Computed values

compound; space group; functional; remark; result
Al3GaO4; C2, No. 5; hybrid DFT (HSE06); -; "unit cell volume 205.3 Å³; number of formula units Z 2; volume per atom 12.83 Å³"
AlCo2Fe; Cmcm, No. 63; EAM (force field); -; "unit-cell volume 389.1 Å³; number of formula units Z 8"
AlLu; Pm-3m, No. 221; GAM; -; cell volume V (2 atoms) 42.70 Å³
BaMg(CO3)2; R-3m; DFT (r2SCAN); -; "cell volume (hexagonal axes) 363.9 Å³; number of formula units Z 3"
CaBi2; I41/amd; r²SCAN+rVV10; -; "unit-cell volume 733.4 Å³; number of atoms in the cell 24"
Cd6SSe2Te3; Cm; DFT (PBE); -; unit cell volume (Z = 2) 776.0 Å³
rutile (O2Ti); -; HISS; -; "volume of the unit cell (6 atoms) 61.00 Å³; volume per atom 10.17 Å³"
rock salt CaO; Fm-3m, No. 225; MACE-MPA-0 (machine-learned potential); -; cell volume (Z = 4) 112.8 Å³
Heusler AlPd2Sc; -; DFT (LDA); -; unit cell volume (16 atoms) 243.8 Å³
LaCuAl3; I-4m2; DFT (r2SCAN); -; unit-cell volume (10 atoms) 199.2 Å³
WTaFe2; Fm-3m; EAM (force field); -; unit cell volume (Z = 4) 218.9 Å³
As2Y3; R-3m, No. 166; DFT (PBEsol); -; "volume of the unit cell (hexagonal axes, Z = 3) 403.4 Å³; volume per atom 26.89 Å³"
SSiU; P4/nmm, No. 129; DFT (r2SCAN); doubtful; cell volume (Z = 2) 121.9 Å³
Ge2MoO6Si; R3, No. 146; r²SCAN+rVV10; -; "unit cell volume (hexagonal axes) 399.1 Å³; number of formula units Z 3"
hcp Cu; P63/mmc; DFT (PBEsol); -; "volume of the unit cell (2 atoms) 22.95 Å³; volume per atom 11.47 Å³"
Al5CuTi4; P-6m2, No. 187; MS-PBEl; -; "unit cell volume (10 atoms) 161.1 Å³; volume per atom 16.11 Å³"
AlGaMgS3Se; Cm, No. 8; SOGGA; -; "unit-cell volume 618.8 Å³; number of atoms in the cell 28"
AgInP2S5Se; P1, No. 1; HSE06+D3; -; "cell volume 226.4 Å³; number of atoms in the cell 10"
Nb3Te4; P6_3/m, No. 176; r²SCAN+SOC; -; "unit cell volume 370.8 Å³; number of formula units Z 2"
C2Ge2TaV3; P3m1, No. 156; DFT (r2SCAN); -; "unit cell volume 99.04 Å³; number of atoms in the cell 8; volume per atom 12.38 Å³"
Zr2TaMo3; R-3m; DFT (r2SCAN); -; unit cell volume (hexagonal axes, Z = 3) 337.1 Å³
BaPdAlIn; R3m; hybrid DFT (HSE06); -; unit cell volume (hexagonal axes, 12 atoms) 328.7 Å³
BaYb2CuO5; Pnma; r²SCANh; -; volume of the conventional unit cell (36 atoms) 473.8 Å³
Au2BaS2; I4_1/amd, No. 141; r²SCANh; -; conventional cell volume (Z = 4) 542.0 Å³